First-principles data

DFT (r2SCAN) run on M'-type yttrium tantalate finished: volume of the conventional unit cell = 147.7 Å³, number of atoms in the cell = 12
DFT-PBEsol run on KTaO3 [Pnma] finished: unit cell volume (Z = 4) = 301.2 Å³
DFT (r2SCAN) run on TiIrCuZn [I-4m2] finished: unit-cell volume (8 atoms) = 109.3 Å³
DFT (r2SCAN) run on nickel orthotitanate [P4_322] finished: unit cell volume = 291.5 Å³, number of atoms in the cell = 28